Computed values

With r2SCAN meta-GGA, we obtain for metavariscite (AlPO₄·2H₂O) a density-of-states mass of conduction electrons of 0.51 m0, an effective density of states at the conduction band edge at 300 K of 9e+18 cm^-3, an energy offset of the second conduction band from the first of 1.54 eV, a mh of 3.1 m0, a mdh* of 4.4 m0 and an effective density of states in the valence band at 300 K of 2.3e+20 cm^-3.
With r2SCAN meta-GGA, we obtain for PdCrO₄ [Cmmm] an elastic stiffness C44 of 175 GPa, an elastic stiffness C55 of 65.1 GPa and an elastic stiffness C66 of 27.1 GPa.
With r2SCAN+U, we obtain for Cd2FeGeO4 [P1] a density-of-states mass of conduction electrons of 0.94 m0, an effective density of states at the conduction band edge at 300 K of 2.3e+19 cm^-3, a separation between the lowest conduction band and the next one of the same spin of 1.10 eV, a mh of 2.0 m0, a mdh* of 3.8 m0 and an effective density of states in the valence band at 300 K of 1.9e+20 cm^-3.
Calculations on Eu2YbN2 [P-3m1] with r2SCAN+rVV10 yield a μ_Eu of 6.54 Bohr magnetons.